[r2SCAN] langasite-type La₃Ga₅GeO₁₄: unit-cell volume (Z = 1) = 297.6 Å³, volume per atom = 12.94 Å³
[PBEsol] cotunnite-type PbBr₂: unit cell volume = 357.6 Å³, number of atoms in the cell = 12, volume per atom = 29.80 Å³
[r²SCAN+rVV10] cubic La₃GaBr₃ (Pm3̄m, #221): volume of the unit cell = 227.7 Å³, number of atoms in the cell = 7
[PBEsol] rock-salt LuTe: unit-cell volume = 210.9 Å³, number of atoms in the cell = 8
[r²SCAN+D3(BJ)] monoclinic ZrMo₂O₈ (C2/m, #12): unit cell volume (22 atoms) = 319.6 Å³, volume per atom = 14.53 Å³
[r2SCAN] cubic ZnAl₃ (Pm3̄m, #221): volume of the unit cell = 62.72 Å³, number of atoms in the cell = 4
[SOGGA] Ru2Rh (I4/mmm): unit cell volume (6 atoms) = 79.71 Å³
[PBEsol] hexagonal Cu₅In₃ (P6̄m2, #187): cell volume (Z = 1) = 125.5 Å³
[r²SCAN+rVV10] monoclinic Cs₂SnSe₃ (C2/m, #12): conventional cell volume (24 atoms) = 945.4 Å³, volume per atom = 39.39 Å³
[B3LYP] GaCl3 (C2/m) (remark: it relaxed far from the starting structure): unit cell volume (16 atoms) = 1479 Å³
[PBE+D3(BJ)] rhombohedral AlB₅N₆ (R32, #155): unit cell volume (hexagonal axes) = 342.3 Å³, number of atoms in the cell = 36
[PBEsol] orthorhombic Ti₃CoPd₂Ge₃ (Amm2, #38): cell volume = 262.7 Å³, number of formula units Z = 2
[r2SCAN] Ti3SbN (Imma): unit cell volume (20 atoms) = 293.0 Å³
[MACE-MPA-0 (machine-learned potential)] tetragonal Ag₂GaO₄ (I4₁/a, #88): unit-cell volume = 334.5 Å³, number of formula units Z = 4
[HSE06] α-alane (AlH₃): cell volume V (hexagonal axes, 24 atoms) = 199.0 Å³
[r2SCAN] orthorhombic VNiSi₂ (Immm, #71): cell volume V = 582.2 Å³, number of atoms in the cell = 48
[r²SCAN+rVV10] Y3SnC (Pm-3m): unit cell volume (Z = 1) = 115.6 Å³
[r²SCAN+rVV10] ErFeRu (Imma): conventional cell volume = 199.1 Å³, number of atoms in the cell = 12
[PBE] tetragonal Ga₃O₄Cl (P4/mmm, #123): volume of the unit cell = 106.0 Å³, number of atoms in the cell = 8
[r²SCAN+U] monoclinic VSbO₅ (C2/c, #15): unit-cell volume = 402.9 Å³, number of atoms in the cell = 28
[PBEsol] tetragonal MnFePt₆ (P4/mmm, #123): volume of the conventional unit cell (Z = 1) = 115.5 Å³
[r2SCAN] cubic HfNiGe (F4̄3m, #216): unit cell volume = 197.2 Å³, number of atoms in the cell = 12, volume per atom = 16.43 Å³
[PBEsol] rhombohedral ordered In₀.₄Ga₀.₆P₀.₂As₀.₈ (R3m, #160): unit cell volume (hexagonal axes) = 730.0 Å³, number of atoms in the cell = 30, volume per atom = 24.33 Å³
[r2SCAN] PdPt4Ga12 (P-3m1): volume of the unit cell (17 atoms) = 301.1 Å³
[HSE06] triclinic Zn₂HgS₃ (P1, #1): volume of the conventional unit cell (12 atoms) = 237.8 Å³, volume per atom = 19.81 Å³
[r²SCAN+U+rVV10] monoclinic VCl₂F (C2/m, #12): cell volume V (16 atoms) = 311.2 Å³, volume per atom = 19.45 Å³
[r2SCAN] Li4Mn2Sb3 (Imm2): volume of the conventional unit cell (Z = 2) = 406.8 Å³
[PET-OMat-S (machine-learned potential)] cubic Ti₄Co₃IrBi₄ (P4̄3m, #215): unit-cell volume = 228.2 Å³, number of atoms in the cell = 12, volume per atom = 19.02 Å³
[PBE] tetragonal V₉Ir₇ (I4/mmm, #139): conventional cell volume (Z = 2) = 444.8 Å³
[BEEF-vdW] orthorhombic ZrSi₂CGe₂ (Imm2, #44): volume of the conventional unit cell (Z = 2) = 229.8 Å³, volume per atom = 19.15 Å³
[PBEsol] hexagonal Ta₄AuC₂Bi (P6̄m2, #187): conventional cell volume = 123.0 Å³, number of atoms in the cell = 8
[MACE-MPA-0 (a learned potential that was trained on PBE), at its own relaxed structure and not DFT's] AlB2-type MgB₂: unit cell volume = 28.38 Å³, number of formula units Z = 1, volume per atom = 9.460 Å³